Computed values

SiBPO6 (P212121) | r2SCAN | unit cell volume (36 atoms) 419.0 Å³
monoclinic CsO3Cl (P21/m, No. 11) | PBEsol+D3 | unit cell volume 197.3 Å³ | number of atoms in the cell 10
cubic Cu16Rh4Ti3Ta (P-43m, No. 215) | r2SCAN | unit cell volume 301.3 Å³ | number of atoms in the cell 24
orthorhombic Th2CrN3 (Immm, No. 71) | r2SCAN+rVV10 | unit cell volume (Z = 2) 174.4 Å³
cubic Li (Fm-3m, No. 225) | PBEsol | unit cell volume 80.99 Å³ | number of atoms in the cell 4 | volume per atom 20.25 Å³
hexagonal Mo2WC3 (P-62m, No. 189) | r2SCAN | unit cell volume 62.22 Å³ | number of atoms in the cell 6
orthorhombic SiS2 (Fdd2, No. 43) | r2SCAN+rVV10 | unit cell volume (72 atoms) 1698 Å³
trigonal In2SbTe2 (P-3m1, No. 164) | r2SCAN+rVV10 | unit cell volume (Z = 1) 151.2 Å³ | volume per atom 30.25 Å³
hexagonal Pd4Tc3 (P63/m, No. 176) | r2SCAN | unit cell volume 203.1 Å³ | number of atoms in the cell 14 | volume per atom 14.51 Å³
FeSi-type ReSi | r2SCAN+SOC | unit cell volume 108.4 Å³ | number of formula units Z 4
LaZn3Si (I4mm) | HISS+SOC | unit cell volume 189.4 Å³ | number of atoms in the cell 10
tetragonal Au2Hf (I4/mmm, No. 139) | PBE | unit cell volume (6 atoms) 112.3 Å³
tetragonal K2Cs2OCl2 (I4/mmm, No. 139) | r2SCAN+rVV10 | unit cell volume (Z = 2) 448.6 Å³
orthorhombic BiSc2S (Pnma, No. 62) | r2SCAN | unit cell volume 366.2 Å³ | number of atoms in the cell 16
tetragonal CaLi2OTe (P4/mmm, No. 123) | HSE12s | unit cell volume 86.38 Å³ | number of atoms in the cell 5 | volume per atom 17.28 Å³
NdAuO2 (P63/mmc) | r2SCAN | unit cell volume 148.2 Å³ | number of atoms in the cell 8
rock-salt SnS (Fm-3m, No. 225) | optB88-vdW | unit cell volume (Z = 4) 207.7 Å³
rhombohedral AgPtPd2Sc4 (R-3m, No. 166) | r2SCAN | unit cell volume (hexagonal axes) 439.0 Å³ | number of formula units Z 3
cubic Laves phase SrPd2 (Fd-3m) | r2SCAN | unit cell volume (Z = 8) 484.9 Å³
orthorhombic Ga8Zn4Mn (Immm, No. 71) | r2SCAN | unit cell volume (26 atoms) 418.7 Å³
pyrite-type MnSe2 (Pa-3) | r2SCAN+rVV10 | unit cell volume 258.0 Å³ | number of atoms in the cell 12
trigonal CrV2WN4 (P-3m1, No. 164) | PBE | unit cell volume 71.45 Å³ | number of atoms in the cell 8
hexagonal InZrSc (P63/mmc, No. 194) | r2SCAN | unit cell volume (6 atoms) 136.3 Å³
La2Cu2Zn (Immm) | r2SCAN | unit cell volume (10 atoms) 218.0 Å³ | volume per atom 21.80 Å³
rhombohedral TiPbO3 (R3m, No. 160) | r2SCAN+rVV10 | unit cell volume (hexagonal axes, 15 atoms) 184.0 Å³ | volume per atom 12.27 Å³
In2GaP3 (P3m1) | PBEsol | unit cell volume 141.6 Å³ | number of formula units Z 1
tetragonal NiLa2SrTe5 (P4/nmm, No. 129) | r2SCAN | unit cell volume 561.2 Å³ | number of formula units Z 2 | volume per atom 31.18 Å³
cubic Pd3Al (Pm-3m, No. 221) | r2SCAN | unit cell volume 58.18 Å³ | number of atoms in the cell 4
Li4H16Sb3PC4O12 (P1) | r2SCAN+D3(BJ) | unit cell volume 438.3 Å³ | number of atoms in the cell 40
hexagonal Na3Sb | PBEsol | unit cell volume (Z = 2) 230.3 Å³
orthorhombic NiCo2Si6 (Immm, No. 71) | SevenNet-0 (machine-learned potential) | unit cell volume (Z = 2) 234.1 Å³ | volume per atom 13.01 Å³
Mg4MnTe5 (I-4) | r2SCAN+rVV10 | unit cell volume 659.6 Å³ | number of atoms in the cell 20 | volume per atom 32.98 Å³